{"formula": "Cs2Na2IrO4", "sg": "C2/m", "xc": "r²SCAN and HSE06", "max. polar LO freq. [cm⁻¹]": 691}
{"formula": "NbIr8", "sg": "I4/mmm", "xc": "DFT-r2SCAN", "DOS at EF [per eV per atom]": 0.76}
{"formula": "Cs2PtH4F10", "sg": "P2_1/c", "xc": "DFT-r2SCAN", "avg. Bader vol. (Cs) [Å^3]": 34.7, "avg. Bader vol. (Pt) [Å^3]": 12.2, "avg. Bader vol. (H) [Å^3]": 1.0, "avg. Bader vol. (F) [Å^3]": 16.5}
{"formula": "RbH3As4O12", "sg": "P1", "xc": "DFT-r2SCAN", "electric field gradient Vzz at Rb [×10²¹ V/m²]": -2.08, "ηQ(Rb)": 0.76, "absolute value of eQV_zz/h at the rubidium nucleus [MHz]": 6.70, "highest Rb NQR frequency [MHz]": 3.66}
{"formula": "RuRhP", "sg": "F-43m", "xc": "DFT-r2SCAN", "volume [Å3/atom]": 13.9}
{"formula": "conichalcite (calcium copper arsenate hydroxide)", "case": "at 600 kelvin", "xc": "DFT-r2SCAN", "lattice component of thermal conductivity (κl) [W/mK]": 1.8, "κL (isotopically pure) [W/mK]": 1.8, "lattice thermal conductivity κL for 100 nm grains [W/mK]": 1.6, "thermal diffusivity of the lattice [mm²/s]": 0.54, "CV [MJ/(m³ K)]": 3.25, "heat-capacity-weighted phonon–phonon linewidth in per cent of frequency": 6.9}
{"formula": "Sc5Hf3As8", "sg": "R-3m", "xc": "SevenNet-l3i5 (machine-learned potential)", "shear modulus (VRH average) [GPa]": 42.09, "E_Hill [GPa]": 109.7, "single-crystal elastic constant C11 [GPa]": 147.3, "single-crystal elastic constant C12 [GPa]": 63.08, "single-crystal elastic constant C13 [GPa]": 67.77, "single-crystal elastic constant C33 [GPa]": 140.7}
{"formula": "HgMoO4 (mercury(II) molybdate)", "sg": "C2/c", "case": "hole carriers", "xc": "HSE06 + SOC", "Seebeck coefficient α for a doping density of 1e+18/cm³ at 900 K [uV/K]": 761, "Seebeck coefficient α for a doping density of 1e+19/cm³ at 900 K [uV/K]": 563, "Seebeck coefficient α for a doping density of 1e+20/cm³ at 900 K [uV/K]": 366, "Seebeck coefficient α for a doping density of 1e+21/cm³ at 900 K [uV/K]": 176}
{"formula": "MgInGa4Se8", "sg": "F-43m", "xc": "MS-PBEl", "N(E) within ~0.4 eV of EF [states/eV per atom]": 0.207}
{"formula": "AgMgAlF6", "sg": "P-31c", "xc": "DFT-HSE06", "theoretical Eg^dir [eV]": 5.14, "theoretical E_gap with SO coupling [eV]": 5.05}
{"formula": "monolayer SnSe2 supported on AuIn2 (111)", "xc": "r²SCAN+rVV10 with HSE06 band edges", "remark": "this method failed a lab check: a barrier's change between two contacts, against spectra", "n-type barrier height [eV]": 0.045, "p-type barrier height [eV]": 1.39}
{"formula": "BaLaMg2Rh", "sg": "P4/mmm", "xc": "DFT-r2SCAN", "closest La–Rh contact distance [angstrom]": 2.63, "closest Mg–Rh contact distance [angstrom]": 2.69, "closest Ba–Mg contact distance [angstrom]": 3.76}
{"formula": "ScTiO3", "sg": "R-3", "xc": "DFT-HSE06", "electronic part of the relative permittivity (εel)": 4.97, "real part of the refractive index": 2.23, "double refraction": 0.072, "reflectivity below the band gap": 0.145, "electronic polarisability [Å³ per formula unit]": 7.62}
{"formula": "Y6Sb2PTe3", "sg": "C2/m", "xc": "r²SCAN+rVV10", "D(EF) with spin-orbit interaction [per eV per atom]": 0.32}
{"formula": "VFeP", "sg": "Pnma", "xc": "DFT-r2SCAN", "pressure coefficient of the highest-frequency mode [cm-1/GPa]": 3.6, "mode Grüneisen parameter γ(ω_max)": 1.74, "minimum phonon Gruneisen parameter with a low-frequency cutoff of 50 cm-1": 0.1, "bulk modulus B [GPa]": 222}
{"formula": "Hf4GaSi3", "sg": "Pmm2", "xc": "DFT-r2SCAN", "formation enthalpy [eV atom⁻¹]": -0.80}
{"formula": "ordered Zn0.25Hg0.75S0.5Se0.5", "sg": "C2", "xc": "DFT-PBEsol", "average bond length from Hg to its 4 closest atoms [angstrom]": 2.603, "average bond length from Zn to its 4 closest atoms [angstrom]": 2.391}
{"formula": "BiAuS2", "sg": "Cm", "xc": "r²SCAN+rVV10", "theoretical Eg^dir [eV]": 1.31, "theoretical E_gap with SO coupling [eV]": 0.74}
{"formula": "O1-nickel dioxide", "case": "N replacing O", "xc": "r²SCAN+rVV10 with HSE06 band edges", "ZPL (h⁺ capture at q = -1) [eV]": 1.66, "Franck–Condon shift for hole capture at charge -1 [eV]": 0.17, "mean energy of the phonons coupled to hole capture by a centre of charge -1 [meV]": 63, "lower bound on the HR factor for hole capture at charge -1": 2.7, "classical hole capture barrier (q = -1) [eV]": 3.24, "emission peak energy for radiative hole capture in charge state -1 [eV]": 1.49}
{"formula": "Rh4IrZn5", "sg": "P4/mmm", "xc": "DFT-r2SCAN", "volume [Å3/atom]": 13.3}
{"formula": "MgAlH5", "sg": "C222_1", "xc": "DFT-r2SCAN", "electron effective mass along the c axis [m₀]": 0.20, "electron mass parallel to the a-axis [m₀]": 1.1, "me*[010] [m₀]": 2.7}
{"formula": "BeTe", "sg": "R-3m", "xc": "DFT-HSE06", "theoretical Eg^dir [eV]": 3.47, "theoretical E_gap with SO coupling [eV]": 2.21, "theoretical direct band gap with SOC [eV]": 3.14, "measured": "BeTe (F-43m): smallest direct gap 4.2 eV, band gap 2.8 eV (indirect)"}
{"formula": "LaTiP2", "sg": "R-3m", "xc": "DFT-r2SCAN", "volume [Å3/atom]": 20.7}
{"formula": "BaCaCuGe3", "sg": "Fmmm", "xc": "DFT-r2SCAN", "occupation n_5p per Ba atom": 6.0, "occupied Ba 5p band center relative to the Fermi level [eV]": -13.42, "occupation n_3d per Cu atom": 9.8, "occupied Cu 3d band center relative to the Fermi level [eV]": -3.25, "occupation n_4s per Ge atom": 1.5, "occupied Ge 4s band center relative to the Fermi level [eV]": -8.60}
{"formula": "ordered In0.5Al0.5P", "sg": "I-42d", "xc": "r²SCAN+rVV10", "volume [Å3/atom]": 22.7}
{"formula": "BaHgAsF", "sg": "P4/nmm", "case": "under 1.5 GPa pressure", "xc": "vdW-DF3-opt2", "volume [Å3/atom]": 22.4}
{"formula": "4H-SiC", "sg": "P63mc", "case": "Mo on Si's site, site 2a at 0 0 0", "xc": "DFT-HSE06", "zero-phonon transition energy for electron capture by the q = +1 defect [eV]": 1.94, "structural relaxation energy after a defect of charge +1 captures an electron [eV]": 0.34, "average vibrational quantum for electron capture by a centre of charge +1 [meV]": 95, "lower bound on the Huang–Rhys factor S for electron capture in charge state +1": 3.6, "classical electron capture barrier for charge state +1 [eV]": 1.86, "Eem (radiative e⁻ capture, initial charge +1) [eV]": 1.60}
{"formula": "LuRhO3", "sg": "Pnma", "xc": "DFT-r2SCAN", "VB1–VB2 splitting [eV]": 0.00}
{"formula": "HfTiNbAu", "sg": "P4mm", "xc": "DFT-r2SCAN", "plasma frequency [eV]": 5.03, "vF,rms [×10⁵ m/s]": 4.28, "bulk resistivity × electron mean free path [×10⁻¹⁶ Ω m²]": 8.73, "plasma frequency along the direction where it is lowest [eV]": 4.14, "largest principal value of ωp [eV]": 5.42, "ρλ product along the best axis [×10⁻¹⁶ Ω m²]": 7.64}
{"formula": "LaRh2Zn2", "sg": "I4/mmm", "xc": "DFT-r2SCAN", "C_abs/V of a small sphere in water (400–700 nm) [μm²/μm³]": 16, "C_abs/V of a small sphere in water (700–1350 nm) [μm²/μm³]": 4.8}
{"formula": "TaTi3Mo4", "sg": "Pmmm", "xc": "PET-OMat-S (machine-learned potential)", "shear modulus (VRH average) [GPa]": 14.96, "E_Hill [GPa]": 43.65, "VRH Poisson's ratio": 0.459, "longitudinal wave velocity of the polycrystalline aggregate [km s⁻¹]": 4.661, "polycrystalline transverse sound velocity [km s⁻¹]": 1.279, "Debye temperature from elastic constants [K]": 172.1}
{"formula": "CaYIrAg", "sg": "P4mm", "xc": "DFT-r2SCAN", "D(EF) with spin-orbit interaction [per eV per atom]": 0.57}